Task: estimate the r2SCAN result for the hafnium carbide Hf₄C₃ [R3̄m, #166].
Answer: cell volume (hexagonal axes) 298.6 Å³, number of formula units Z 3 and volume per atom 14.22 Å³

Task: estimate the PBEsol result for the scandium aluminum nitride Sc₄Al₃N₇ [C2/m, #12].
Answer: unit-cell volume (28 atoms) 280.1 Å³

Q: What does rVV10 give for tetragonal CsAuI3 perovskite [I4/mmm]?
A: The volume of the unit cell (Z = 4) is 835.0 Å³.

Q: What does GAM give for HfTa₂ intermetallic [P6̄2m, #189]?
A: The volume of the conventional unit cell (Z = 2) is 119.1 Å³.

Task: estimate the BEEF-vdW result for orthorhombic EuF₃.
Answer: unit cell volume 230.9 Å³ and number of formula units Z 4

Q: What does PBEsol give for AgPdZn2 [P4/mmm]?
A: The unit-cell volume (4 atoms) is 57.58 Å³.

Task: estimate the r2SCAN result for the beryllium germanide Be₂Ge [Fm3̄m, #225].
Answer: volume of the unit cell (Z = 4) 154.0 Å³

Q: What does PET-OMat-S+D3(BJ) (machine-learned potential) give for Al₄Se₃S [Cm, #8]?
A: The volume of the unit cell is 379.0 Å³ and the number of atoms in the cell is 16.

Q: What does PBEsol give for ferroelectric LiNbO₃ [R3c, #161]?
A: The unit cell volume (hexagonal axes) is 317.3 Å³ and the number of atoms in the cell is 30.

Q: What does Stillinger-Weber (force field) give for Hg2SSe [P-4m2]?
A: The unit-cell volume is 106.3 Å³ and the number of formula units Z is 1.

Task: estimate the HSE06 result for Ta2Nb2W4B3C [Cm].
Answer: unit-cell volume 322.9 Å³ and number of atoms in the cell 24

Task: estimate the PBEsol result for the magnesium chromium tantalum oxide Mg₇CrTa₁₆O₄₈ [Fmmm, #69].
Answer: volume of the conventional unit cell (288 atoms) 3272 Å³ and volume per atom 11.36 Å³

Task: estimate the PET-OMat-S (machine-learned potential) result for ZrMn6AlIn3Sn2 [P-6m2].
Answer: unit cell volume 222.4 Å³, number of atoms in the cell 13 and volume per atom 17.11 Å³

Q: What does r2SCAN+SOC give for Ga₇P₂As₄Sb [R3m, #160]?
A: The cell volume V (hexagonal axes) is 959.3 Å³ and the number of formula units Z is 3.

Q: What does r2SCAN0+SOC give for the magnesium mercury sulfide MgHg₃S₄ [I4̄2m, #121]?
A: The cell volume is 392.2 Å³, the number of formula units Z is 2 and the volume per atom is 24.51 Å³.

Task: estimate the r2SCAN result for the thallium phosphide TlP [P2₁2₁2₁, #19].
Answer: cell volume (16 atoms) 450.4 Å³

Task: estimate the r2SCAN result for the rubidium iridium arsenide RbIr₂As₂ [I4/mmm, #139].
Answer: cell volume (Z = 2) 227.5 Å³

Q: What does PBEsol give for Ga₂AlInAs₂Sb₂ [Pm, #6]?
A: The cell volume V (8 atoms) is 215.6 Å³ and the volume per atom is 26.95 Å³.

Q: What does PET-MAD-S 1.6+D3(BJ) (machine-learned potential) give for P2Se [P21/m]?
A: The volume of the conventional unit cell (6 atoms) is 125.2 Å³.

Task: estimate the HSE06 result for the strontium calcium molybdenum nitride SrCa₂MoN₄ [Pmn2₁, #31].
Answer: unit cell volume 279.2 Å³, number of formula units Z 2 and volume per atom 17.45 Å³

Q: What does AM05 give for CV2 [P-3m1]?
A: The unit cell volume is 31.74 Å³ and the number of formula units Z is 1.

Q: What does PBEsol give for CsRb4CuSb2 [R-3m]?
A: The unit cell volume (hexagonal axes, 24 atoms) is 940.2 Å³.

Task: estimate the BLYP result for AgCu5 [P-62m].
Answer: unit cell volume (6 atoms) 80.98 Å³

Q: What does r2SCAN give for RaTi(PO₄)₂ [C2/m, #12]?
A: The cell volume V is 345.4 Å³ and the number of formula units Z is 2.

Task: estimate the PET-OMat-S (machine-learned potential) result for the indium gallium aluminum antimonide In₂Ga₂Al₃Sb₇ [R3m, #160].
Answer: unit cell volume (hexagonal axes, Z = 3) 1341 Å³

Task: estimate the PBEsol result for AuAg₂ intermetallic [C2/m, #12].
Answer: unit cell volume 100.3 Å³, number of atoms in the cell 6 and volume per atom 16.72 Å³

Task: estimate the r2SCAN result for Cu3GeSeS3 [Cm].
Answer: unit cell volume (Z = 2) 298.9 Å³

Task: estimate the PBEsol result for ZrCoAl₅ intermetallic [P4/mmm, #123].
Answer: cell volume V 110.7 Å³ and number of formula units Z 1

Task: estimate the r2SCAN result for ScIn3O6 [R3].
Answer: unit cell volume (hexagonal axes) 374.8 Å³, number of atoms in the cell 30 and volume per atom 12.49 Å³

Q: What does r2SCAN give for the calcium cobalt silicide CaCo₃Si₂ [Imma, #74]?
A: The volume of the conventional unit cell (Z = 4) is 325.4 Å³ and the volume per atom is 13.56 Å³.

Task: estimate the LDA result for Cs₂Pt intermetallic [Fm3̄m, #225].
Answer: conventional cell volume (Z = 4) 463.1 Å³

Q: What does r2SCAN+rVV10 give for K4Ra2SnAs4 [Pna21]?
A: The conventional cell volume is 1570 Å³ and the number of formula units Z is 4.